| Crystal | Symmetry | Functional | Result |
|---|---|---|---|
| PuHICl | R3m | r²SCAN+rVV10 | electron density-of-states effective mass 22 m₀; CB effective density of states at 300 K 2.6e+21 cm^-3; CB1–CB2 separation within the CBM spin channel 0.00 eV; mh 38 m₀; density of states effective mass of holes 19 m₀; effective valence band density of states (300 K) 2.1e+21 cm^-3 |
| CeOBr2 | P63/mmc | r²SCAN+rVV10 | electron density-of-states effective mass 46 m₀; CB effective density of states at 300 K 7.9e+21 cm^-3; energy of the next conduction band above the lowest one 0.00 eV; mh 1.7 m₀; density of states effective mass of holes 3.5 m₀; effective valence band density of states (300 K) 1.7e+20 cm^-3 |
| Ac2NiMnO6 | C2/m | r²SCAN+U | electron density-of-states effective mass 0.85 m₀; CB effective density of states at 300 K 2e+19 cm^-3; CB1–CB2 separation within the CBM spin channel 1.63 eV; energy separation to the opposite-spin conduction band minimum 1.32 eV; mh 0.74 m₀; density of states effective mass of holes 3.6 m₀ |
| Sr2FeAlO5 | Cmc21 | r²SCAN+U | electron density-of-states effective mass 5.9 m₀; CB effective density of states at 300 K 3.6e+20 cm^-3; CB1–CB2 separation within the CBM spin channel 0.00 eV; mh 4.5 m₀; density of states effective mass of holes 6.3 m₀; effective valence band density of states (300 K) 4e+20 cm^-3 |
| RbAlSiO4 | Pna21 | r²SCAN | electron density-of-states effective mass 0.47 m₀; CB effective density of states at 300 K 8e+18 cm^-3; energy of the next conduction band above the lowest one 1.77 eV; mh 3.9 m₀; density of states effective mass of holes 5.3 m₀; effective valence band density of states (300 K) 3e+20 cm^-3 |
| KNaGdTaO5 | P4/nmm | r²SCAN | electron density-of-states effective mass 0.61 m₀; CB effective density of states at 300 K 1.2e+19 cm^-3; CB1–CB2 separation within the CBM spin channel 0.69 eV; energy separation to the opposite-spin conduction band minimum 0.18 eV; mh 1.4 m₀; density of states effective mass of holes 1.8 m₀ |
| RbBa2CeBr8 | P2/m | r²SCAN+U | electron density-of-states effective mass 20 m₀; CB effective density of states at 300 K 2.3e+21 cm^-3; CB1–CB2 separation within the CBM spin channel 0.00 eV; energy separation to the opposite-spin conduction band minimum 0.87 eV; density of states effective mass of holes 18 m₀; effective valence band density of states (300 K) 1.8e+21 cm^-3 |
| AgZn2AlTe4 | I-42m | r²SCAN+rVV10 | electron density-of-states effective mass 0.13 m₀; CB effective density of states at 300 K 1.2e+18 cm^-3; energy of the next conduction band above the lowest one 0.72 eV; mh 0.57 m₀; density of states effective mass of holes 0.79 m₀; effective valence band density of states (300 K) 1.8e+19 cm^-3 |
| DyFeTeO6 | P-31c | r²SCAN+U | electron density-of-states effective mass 15 m₀; CB effective density of states at 300 K 1.5e+21 cm^-3; CB1–CB2 separation within the CBM spin channel 0.00 eV; mh 8.5 m₀; density of states effective mass of holes 13 m₀; effective valence band density of states (300 K) 1.1e+21 cm^-3 |
| Na4Lu(CO3)3F | Cc | r²SCAN | electron density-of-states effective mass 0.71 m₀; CB effective density of states at 300 K 1.5e+19 cm^-3; energy of the next conduction band above the lowest one 0.27 eV; density of states effective mass of holes 26 m₀; effective valence band density of states (300 K) 3.3e+21 cm^-3; energy separation ΔE to the next valence band 0.00 eV |
| Ba5Sb3O | I4/mcm | r²SCAN+rVV10 | electron density-of-states effective mass 4.9 m₀; CB effective density of states at 300 K 2.7e+20 cm^-3; CB1–CB2 separation within the CBM spin channel 0.00 eV; mh 1.2 m₀; density of states effective mass of holes 2.6 m₀; effective valence band density of states (300 K) 1.1e+20 cm^-3 |
| MnZrCl6 | R-3 | r²SCAN+U+rVV10 | electron density-of-states effective mass 9.1 m₀; CB effective density of states at 300 K 6.9e+20 cm^-3; CB1–CB2 separation within the CBM spin channel 0.02 eV; mh 5.0 m₀; density of states effective mass of holes 8.3 m₀; effective valence band density of states (300 K) 6e+20 cm^-3 |
| U2S3I2 | C2/m | r²SCAN+rVV10 | electron density-of-states effective mass 4.7 m₀; CB effective density of states at 300 K 2.5e+20 cm^-3; CB1–CB2 separation within the CBM spin channel 0.06 eV; energy separation to the opposite-spin conduction band minimum 0.57 eV; mh 1.7 m₀; density of states effective mass of holes 1.7 m₀ |
| cobalt(II) arsenate | I-4 | r²SCAN+U | electron density-of-states effective mass 0.28 m₀; CB effective density of states at 300 K 3.8e+18 cm^-3; CB1–CB2 separation within the CBM spin channel 0.55 eV; energy separation to the opposite-spin conduction band minimum 0.04 eV; mh 17 m₀; density of states effective mass of holes 12 m₀ |
| InNbF6 | R-3m | r²SCAN | electron density-of-states effective mass 12 m₀; CB effective density of states at 300 K 1.1e+21 cm^-3; energy of the next conduction band above the lowest one 0.00 eV; mh 2.2 m₀; density of states effective mass of holes 5.5 m₀; effective valence band density of states (300 K) 3.3e+20 cm^-3 |
| Rb2AlHF4 | P4/mmm | r²SCAN | electron density-of-states effective mass 1.2 m₀; CB effective density of states at 300 K 3.4e+19 cm^-3; energy of the next conduction band above the lowest one 2.20 eV; mh 6.9 m₀; density of states effective mass of holes 11 m₀; effective valence band density of states (300 K) 9.6e+20 cm^-3 |
| ordered K0.5Na0.5AlH4 | R-3m | r²SCAN | electron density-of-states effective mass 0.61 m₀; CB effective density of states at 300 K 1.2e+19 cm^-3; energy of the next conduction band above the lowest one 0.33 eV; mh 1.7 m₀; density of states effective mass of holes 6.0 m₀; effective valence band density of states (300 K) 3.7e+20 cm^-3 |
| (C4H4N2)(C6H2O2F4) | P-1 | r²SCAN+rVV10 | electron density-of-states effective mass 10 m₀; CB effective density of states at 300 K 8.3e+20 cm^-3; energy of the next conduction band above the lowest one 1.03 eV; mh 9.8 m₀; density of states effective mass of holes 12 m₀; effective valence band density of states (300 K) 1e+21 cm^-3 |
| RbLiNpCl5 | C2/c | r²SCAN+rVV10 | electron density-of-states effective mass 26 m₀; CB effective density of states at 300 K 3.4e+21 cm^-3; CB1–CB2 separation within the CBM spin channel 0.00 eV; density of states effective mass of holes 26 m₀; effective valence band density of states (300 K) 3.2e+21 cm^-3; separation of the two highest valence bands in the VBM spin channel 0.00 eV |
| (C6H10N2)(ClO4)2 | P-1 | r²SCAN+rVV10 | electron density-of-states effective mass 7.3 m₀; CB effective density of states at 300 K 4.9e+20 cm^-3; energy of the next conduction band above the lowest one 0.24 eV; mh 3.9 m₀; density of states effective mass of holes 5.8 m₀; effective valence band density of states (300 K) 3.5e+20 cm^-3 |
| Ba2CrNpS6 | C2/m | r²SCAN | electron density-of-states effective mass 1.5 m₀; CB effective density of states at 300 K 4.7e+19 cm^-3; CB1–CB2 separation within the CBM spin channel 0.11 eV; mh 2.0 m₀; density of states effective mass of holes 2.1 m₀; effective valence band density of states (300 K) 7.9e+19 cm^-3 |
| CaNb2O3(PO4)2 | C2/c | r²SCAN | electron density-of-states effective mass 5.2 m₀; CB effective density of states at 300 K 3e+20 cm^-3; energy of the next conduction band above the lowest one 0.00 eV; mh 5.1 m₀; density of states effective mass of holes 4.7 m₀; effective valence band density of states (300 K) 2.5e+20 cm^-3 |
| K2Pb2Te2S | C2/m | r²SCAN+rVV10 | electron density-of-states effective mass 0.77 m₀; CB effective density of states at 300 K 1.7e+19 cm^-3; energy of the next conduction band above the lowest one 0.37 eV; mh 0.46 m₀; density of states effective mass of holes 1.2 m₀; effective valence band density of states (300 K) 3.3e+19 cm^-3 |
| Tl2Cr2AsS6 | C2/m | r²SCAN | electron density-of-states effective mass 4.4 m₀; CB effective density of states at 300 K 2.3e+20 cm^-3; CB1–CB2 separation within the CBM spin channel 0.72 eV; mh 1.1 m₀; density of states effective mass of holes 3.6 m₀; effective valence band density of states (300 K) 1.7e+20 cm^-3 |
| ZnInGaSe3S | P1 | r²SCAN+rVV10 | electron density-of-states effective mass 0.18 m₀; CB effective density of states at 300 K 2e+18 cm^-3; energy of the next conduction band above the lowest one 1.34 eV; mh 0.88 m₀; density of states effective mass of holes 1.8 m₀; effective valence band density of states (300 K) 6.1e+19 cm^-3 |
| K2GaAlF6 | R-3 | r²SCAN | electron density-of-states effective mass 1.6 m₀; CB effective density of states at 300 K 5.3e+19 cm^-3; energy of the next conduction band above the lowest one 1.15 eV; mh 6.1 m₀; density of states effective mass of holes 18 m₀; effective valence band density of states (300 K) 1.9e+21 cm^-3 |
| LaCrWO6 | P-31c | r²SCAN+U | electron density-of-states effective mass 2.6 m₀; CB effective density of states at 300 K 1.1e+20 cm^-3; CB1–CB2 separation within the CBM spin channel 0.08 eV; energy separation to the opposite-spin conduction band minimum 0.10 eV; mh 4.8 m₀; density of states effective mass of holes 6.4 m₀ |
| PuB4O8 | C2/c | r²SCAN | electron density-of-states effective mass 13 m₀; CB effective density of states at 300 K 1.2e+21 cm^-3; CB1–CB2 separation within the CBM spin channel 0.00 eV; energy separation to the opposite-spin conduction band minimum 1.05 eV; mh 7.9 m₀; density of states effective mass of holes 8.8 m₀ |
| SrCoPuO5 | C2/c | r²SCAN+U | electron density-of-states effective mass 2.2 m₀; CB effective density of states at 300 K 8.3e+19 cm^-3; CB1–CB2 separation within the CBM spin channel 0.14 eV; energy separation to the opposite-spin conduction band minimum 0.69 eV; mh 13 m₀; density of states effective mass of holes 11 m₀ |
| CsK2CuO2 | Pnnm | r²SCAN | electron density-of-states effective mass 0.89 m₀; CB effective density of states at 300 K 2.1e+19 cm^-3; energy of the next conduction band above the lowest one 1.05 eV; mh 12 m₀; density of states effective mass of holes 17 m₀; effective valence band density of states (300 K) 1.7e+21 cm^-3 |
| BaAgCuS2 | Cmme | r²SCAN | electron density-of-states effective mass 1.2 m₀; CB effective density of states at 300 K 3.2e+19 cm^-3; energy of the next conduction band above the lowest one 0.48 eV; mh 0.76 m₀; density of states effective mass of holes 0.81 m₀; effective valence band density of states (300 K) 1.8e+19 cm^-3 |
| Na2YInO4 | P2/m | r²SCAN | electron density-of-states effective mass 0.35 m₀; CB effective density of states at 300 K 5.3e+18 cm^-3; energy of the next conduction band above the lowest one 2.57 eV; mh 4.2 m₀; density of states effective mass of holes 12 m₀; effective valence band density of states (300 K) 1e+21 cm^-3 |